r2SCAN+rVV10 gives LaSbSe (P4/nmm) a magnetic moment of 0.00 μB per atom.
PBE predicts that CsScO$_2$ (P6$_3$mc) has a magnetic moment of 0.00 μB per atom.
r²SCAN gives CeRuBN (P4/nmm) a magnetic moment of 0.20 μB per atom.
r2SCAN+rVV10 gives Ti3KCl6 (C2/m, No. 12) (remark: the magnetic order is undecided) a magnetic moment of 0.00 μB per atom.
r²SCAN gives AcTeS (I4/mmm) a magnetic moment of 0.00 μB per atom.
r²SCAN predicts that HgAl$_2$S$_4$ (I$\bar{4}$) has a magnetic moment of 0.00 μB per atom.
r2SCAN+rVV10 predicts that NbBr$_2$Cl$_3$ (C2/m) has a magnetic moment of 0.00 μB per atom.
PBE gives Cs$_2$CaTiSe$_4$ (Fddd) a magnetic moment of 0.00 μB per atom.